Calculated properties

According to r2SCAN, BaAgO2 (P4/mmm, No. 123) has a colour CIELAB (L*) of 56, a colour CIELAB (a*) of 19, a colour CIELAB (b*) of 26 and a colour CIELAB (C*) of 33.
According to r²SCAN+rVV10, CsTlY2S4 (P-6m2) (at 300 K) has a lattice thermal conductivity (a) of 3.4 W/(m K), a lattice thermal conductivity (b) of 3.4 W/(m K) and a lattice thermal conductivity (c) of 1.3 W/(m K).
According to r²SCAN+rVV10, F-43m ZnTe(110) on F-43m BN(110) has a work of separation of 0.27 J/m², a shortest distance across of 3.11 Å and an interface dipole of -0.36 eV.
At the HSE06 level, F replacing Se (F_Se) in Ba5Se4S (Immm, No. 71) (4j site at (0.5, 0, 0.3)) shows a transition level above valence band (+1/0) of 2.80 eV and a transition level below conduction band (+1/0) of 0.04 eV.
According to r2SCAN, Ag6SbAsS6 (R3, No. 146) has a calculated least direct gap with spin-orbit coupling of 1.78 eV.
At the r²SCAN+SOC level, mobile electrons in Na2ZnGe (Cmcm, No. 63) (remark: The undoped crystal's own electrons and holes change the coefficient by 10 μV/K or more up to 10²⁰ per cm³ at 300 K, up to 10²⁰ at 600 K and up to 10²⁰ at 900 K, and the second set's often at heavier doping and lower temperature too. Those values hang on the overlap, and on giving electrons and holes the same relaxation time. r2SCAN can close a real gap. HSE06 gives these bands no gap) shows a highest power factor over relaxation time (with a coefficient of at least 100 microvolt per K, 900 K) of 34 ×10¹⁰ W/(m K² s).
According to r2SCAN, Cs3Cu8Se6 (C2/m, No. 12) has an interband ε2 (3 eV) of 4.3 and an interband ε2 (5 eV) of 5.7.
At the r²SCAN+rVV10 level, Sn2GeI6 (P-31m, No. 162) shows a mean electron mass of 0.35 m_e.
At the r2SCAN level, NaGdHgPb (F-43m) shows a net moment of 0.00 μB/atom.
At the HSE06 level, BaCaO2 (P4/nmm, No. 129) shows an onset of strong absorption (10 per μm) of 5.532 eV, a reflectance at 589 nm of 9.805 %, a refractive index at 589 nm of 1.912, an extinction coefficient at 589 nm of 0.000, a refractive index at 193 nm of 2.502 and an extinction coefficient at 193 nm of 0.592.
At the SevenNet-l3i5+D3(BJ) (machine-learned potential) level, Li2HfCl6 (R-3, No. 148) (remark: without LO-TO splitting) shows a top optical phonon of 322 cm-1.
At the r2SCAN level, rock-salt ScBi (Fm-3m, No. 225) shows a highest phonon energy of 28 meV.